Formula  Space group  System  Theory  Remark  Formation energy from the elements [eV/atom]
Li₂N  Fm3̄m  -  DFT (r2SCAN)  -  -0.14
EuTi₂As₂  I4/mmm  -  DFT (PBE)  -  -0.94
MgBe4O5  P21  -  DFT (r2SCAN)  -  -2.92
KAgCl4  I4/mcm  -  DFT (PBE)  -  -0.89
SrCuVS₃  Cmcm  -  DFT (r2SCAN)  -  -1.39
Ca4MnBN6  I-42m  -  DFT (r2SCAN)  -  -0.63
SrNp₃As₃  R3c  -  DFT (PBE)  -  -0.63
K₆HCl₃  R3m  -  r2SCAN+rVV10  -  -1.40
CaNpF₆  P6̄m2  -  r2SCAN+rVV10  -  -4.03
Cs₂LiMoCl₆  R3̄  -  r2SCAN+U+rVV10  -  -1.88
CdZn2S2Te  P3m1  -  DFT (r2SCAN)  doubtful: it includes the strain energy of another functional's geometry  -0.74
BiCdO2Cl  Amm2  -  r2SCAN+rVV10  -  -1.41
Ir₃PtBe₄  Im3̄m  -  DFT (r2SCAN)  -  -0.66
Ru₃Al  Fm3̄m  -  MACE-MPA-0 (machine-learned potential)  -  -0.04
CoNi₃Ge₂Si₂  Pm  -  DFT (PBEsol)  doubtful: it includes the strain energy of another functional's geometry  -0.46
Hg₂UO₄  C2/m  -  r2SCAN+rVV10  -  -2.00
CsSr2Cl5  P4/mmm  -  r2SCAN+rVV10  -  -2.62
Tl₂Zr(BO₃)₂  R3̄m  -  DFT (r2SCAN)  -  -2.45
LiTaFe₂H₆  Fm3̄m  no spin  DFT (r2SCAN)  -  0.07
Pd2HgH2  I4/mmm  -  DFT (PBEsol)  -  -0.18
MoSiC₂  P4̄m2  -  DFT (PBEsol)  -  0.42
BaPbTe₂  R3̄m  -  r2SCAN+rVV10  -  -1.27
Rb₃Cl₂  P3̄m1  -  DFT (PBE)  -  -1.56
Ti₂VB₂  P4/mbm  -  DFT (PBE)  -  -0.64